Calculated properties

- triclinic Al1 C4 Hf1 Ta2 [#2]: PET-MAD-S 1.6 (machine-learned potential) cell volume 88.95 Å³, number of atoms in the cell 8
- orthorhombic Si1 Ta5 [#65]: DFT-HSE06 cell volume V (Z = 2) 206.8 Å³
- rhombohedral Mg1 S1 Se1 Zn1 [#160]: DFT-PBE unit cell volume (hexagonal axes) 280.6 Å³, number of atoms in the cell 12
- tetragonal Cd2 Mg1 S2 Se1 [#119]: PET-OMAD-S (machine-learned potential) volume of the unit cell (Z = 2) 300.2 Å³
- Gd4GaSbS9 [Aea2]: r2SCAN0 cell volume V 2702 Å³, number of atoms in the cell 120
- LaCuI [P-3m1]: r2SCAN+rVV10 volume of the unit cell (6 atoms) 182.8 Å³, volume per atom 30.47 Å³
- orthorhombic O1 Se1 Zr1 [#62]: r2SCAN+rVV10 volume of the unit cell (12 atoms) 196.7 Å³
- trigonal Cl1 Cr1 P1 [#156]: rev-vdW-DF2 volume of the conventional unit cell (3 atoms) 56.76 Å³